DFT results

compound	space group	system	theory	remark	result
TiO₂(110) (P4₂/mnm)/AlWO₄(20-1) (C2/m) heterointerface	-	-	r2SCAN+rVV10 with HSE06 band edges	-	VBO (TiO₂ − AlWO₄) -0.794 eV; CBO (TiO₂ − AlWO₄) 0.251 eV
Cu₂V₂Ca₃P₄	No. 164	-	r2SCAN meta-GGA	-	Bader partial charge averaged over Ca sites 1.42 e; Bader partial charge averaged over V sites 1.03 e; Bader partial charge averaged over Cu sites -0.10 e; Bader partial charge averaged over P sites -1.53 e
PtAcH₂	No. 166	-	r2SCAN meta-GGA	-	Fermi-level DOS including spin-orbit effects 0.33 per eV per atom
ScMgAu2Ga2	P-3m1	-	r2SCAN meta-GGA	-	occupation n_4p per Ga atom 2.8; band center ε_4p − E_F of occupied Ga states -3.22 eV
Ga₈CuMg₂	No. 65	zinc substituting for gallium (ZnGa) (site 2 of 3), sublattice concentration 1/24	r2SCAN meta-GGA	-	unit cell dimension a 5.892 Å; length of lattice vector b 5.910 Å; c lattice constant 10.88 Å; ⟨d⟩ from the doped site to its 12 NNs 2.892 Å; relative change in mean atomic volume -0.593 %
YSc2Ru	Cmcm	-	r2SCAN meta-GGA	-	spontaneous magnetization 0.072 T; P(E_F) 9 %
Zn₂V₃	No. 139	-	PBEsol+DMFT	-	calculated energy band gap 0.0 eV
BiSnBa	No. 71	-	r2SCAN+rVV10	-	ε_2^inter(0.5 eV) 38; ε_2^inter(0.75 eV) 19; ε_2^inter(1 eV) 18; ε_2^inter(1.25 eV) 19; ε_2^inter(1.5 eV) 16; ε_2^inter(2 eV) 14
K2MnP2S6	P21/c	-	r2SCAN+rVV10	-	elastic constant C46 1.6 GPa
Sc6MgZr	P4/mmm	-	r2SCAN meta-GGA	-	ρ × λ (worst axis) 54.3 ×10⁻¹⁶ Ω m²
AgCuGa2Se4	I-4	holes	r2SCAN with spin–orbit coupling	The undoped crystal's own electrons and holes change the coefficient by 10 μV/K or more up to 10¹⁸ per cm³ at 600 K and up to 10¹⁹ at 900 K, and the second set's often at heavier doping and lower temperature too. Those values, of which some even have their sign reversed, hang on the gap, and on giving electrons and holes the same relaxation time. r2SCAN usually makes a gap too narrow. HSE06 gives these bands a gap of 1.28 eV	peak τ-scaled power factor σS²/τ at 300 K under the constraint abs(S) ≥ 100 μV K⁻¹ 9.0 ×10¹⁰ W/(m K² s)
Fe₅Bi₄SrO₁₅	No. 1	-	r2SCAN+U	-	effective density of states in the valence band at 300 K 8.7e+19 cm⁻³; ΔE to next VB (same spin) 0.00 eV; separation of the valence-band edges of the two spin channels 0.06 eV
titanium diselenide	No. 166	-	r2SCAN+D4	only rough, in a semimetal	ratio of the second-largest to the largest principal plasma energy 1
Sr4Ni3O9	P321	-	r2SCAN+U shifted to the HSE06 gap	-	refractive index perpendicular to the c axis at 589 nm 2.31; RI at 589 nm (along c) 2.51
CrMo₂W	No. 123	-	r2SCAN meta-GGA	-	volume per atom 15 Å3/atom
Al₂SbSe₄	No. 126	-	r2SCAN+rVV10	-	shear modulus 22.4 GPa; elastic modulus (E) 52.6 GPa; transverse contraction ratio 0.17; calculated density 4.42 g/cc; bulk modulus −V(∂P/∂V) 25.5 GPa; universal anisotropy index A^U 0.54
VMnAs	Pnma	-	r2SCAN with spin–orbit coupling	-	orbital moment μ_L of V for b-axis magnetisation -0.028 μB; m_orb(V) for M ∥ a -0.026 μB
C₁₀H₂₄P₂O₄	No. 12	external pressure of 2 GPa	mBEEF	doubtful	hole effective mass (harmonic mean over directions) 2.466 m_e
BiSbTe₃	No. 10	tantalum substituting for bismuth (TaBi)	HSE06 hybrid DFT	further charges may be stable	ε(+2/+1) − E_v 0.40 eV; E_c − ε(+2/+1) 0.24 eV; ε(+1/0) − E_v 0.55 eV; E_c − ε(+1/0) 0.09 eV
CrAlLa₃S₇ (10-1)	No. 4	top layer 0.5 S (out of LaS), then half a plane of Cr, S, S, LaS₀.₅ (out of LaS) and LaS, from the bulk band edges	r2SCAN meta-GGA	-	surface ionization energy 4.5 eV
tellurium dioxide	No. 62	-	r2SCAN+rVV10	-	Bader partial charge averaged over Te sites 2.41 e; Bader partial charge averaged over O sites -1.21 e
CeTlK₂Cl₆	No. 14	-	HSE06 hybrid DFT	-	calculated energy band gap 4.8 eV
2H-indium(III) arsenide	-	interstitial hydrogen atom (Hᵢ)	r2SCAN+rVV10 with HSE06 band edges	-	ε(+1/0) − E_v 0.46 eV; E_c − ε(+1/0) 0.00 eV
RbDyZnTe3	Cmcm	-	r2SCAN+rVV10	-	occupation n_4p per Rb atom 6.0; band center ε_4p − E_VBM of occupied Rb states -11.22 eV; occupation n_5d per Dy atom 1.9; occupation n_3d per Zn atom 10; band center ε_3d − E_VBM of occupied Zn states -7.00 eV; occupation n_5s per Te atom 1.8